Calculated properties

crystal, symmetry, system, theory, remark, work function [eV]
ScMgCo4, No. 216, "(111)-oriented surface, Mg-terminated, with 3 Co beneath", r2SCAN meta-GGA, -, 3.14
CrMnAl, No. 107, "(101)-oriented surface, Mn-terminated, with Cr beneath", r2SCAN meta-GGA, -, 3.97
LaPd2GeSb, No. 129, (112)-oriented surface, r2SCAN meta-GGA, -, 4.03
MgCu2-type GdAl2, -, (110)-oriented surface, r2SCAN meta-GGA, -, 3.96
Ca3Mg2In2, -, "slab model of the (001) surface, ~10 Å thick, indexed on the ordered crystal's axes, outermost Ca replaced by Ba", vdW-DF2, -, 2.69
Ca2GaGeP, P21/m, "(100) surface, ending in CaP over Ca", r²SCAN+rVV10, -, 3.31
Sr2PdSn6, Cmce, (203) surface, r2SCAN meta-GGA, -, 3.63
Zr3TiO, No. 221, "(100)-oriented surface, Zr2O-terminated, with ZrTi beneath", r2SCAN meta-GGA, -, 2.88
Ti3CN2, No. 63, "(110)-oriented surface, 8.0 Å slab", DFT (PBEsol), -, 3.72
La4Sb3O4, No. 139, (105)-oriented surface, r²SCAN+rVV10, -, 3.68
TiPt4, -, "slab model of the (001) surface, ~14 Å thick, indexed on the ordered crystal's axes, outermost Pt replaced by Ni", OFR2, -, 4.25
Nb4NiSi, No. 124, "(201)-oriented surface, non-spin-polarized", r2SCAN meta-GGA, -, 3.91
AlCr4Se8, No. 216, "(311)-oriented surface, Cr-terminated, with 2 Se (out of 3 Se) and Cr beneath", r2SCAN meta-GGA, -, 4.89
SmPtGa, No. 62, (101)-oriented surface, r2SCAN meta-GGA, -, 3.06
BaSr2Cu, No. 166, "(11-20)-oriented surface, 6.5 Å slab", HSE06 hybrid DFT, -, 2.52
Y5ScMg4, No. 123, "(100)-oriented surface, terminated by 5 Y, with ScMg4 beneath", r2SCAN meta-GGA, -, 2.91
Zr5AlPb3, P63/mcm, "(0001) surface, ending in Zr (out of Zr2Al) over Zr3Pb3", r2SCAN meta-GGA, -, 3.39
HoWC2, No. 62, (103)-oriented surface, r2SCAN meta-GGA, -, 3.47
SrZr2N3, No. 164, (01-11)-oriented surface, DFT (PBEsol), -, 2.10
WAl12, No. 204, "(110)-oriented surface, terminated by half a layer of Al, with 2 Al and 2 Al beneath", r2SCAN meta-GGA, -, 4.02
Ti2STe3, No. 6, "two-dimensional (2D) nanosheet, 1-layer-thick film", r²SCAN+rVV10, doubtful, 5.04
La2Ni5C3, No. 127, "(001)-oriented surface, terminated by half a layer of La2Ni, with Ni4C3 beneath", r2SCAN meta-GGA, -, 2.15
Zr2TiC2, C2/m, "(010) surface, 4.7 Å film", r²SCAN+SOC, -, 3.51
LaIr, No. 194, "(10-10)-oriented surface, 15.4 Å slab", r²SCAN+SOC, -, 2.09